DFT results

- Zr6Sn2C in No. 225: DFT (r2SCAN) mean Bader charge (Zr) 0.94 e, mean Bader charge (Sn) -1.72 e, mean Bader charge (C) -2.22 e
- Rb2TbErTe4 in No. 10: r²SCAN+rVV10 mean Bader charge (Rb) 0.77 e, mean Bader charge (Tb) 1.79 e, mean Bader charge (Er) 1.81 e, mean Bader charge (Te) -1.29 e
- Y2Ir5P2 in No. 123: DFT (r2SCAN) mean Bader charge (Y) 1.82 e, mean Bader charge (Ir) -0.66 e, mean Bader charge (P) -0.16 e
- C15H12O4 in P21: r²SCAN+rVV10 mean Bader charge (C) 0.21 e, mean Bader charge (H) 0.12 e, mean Bader charge (O) -1.15 e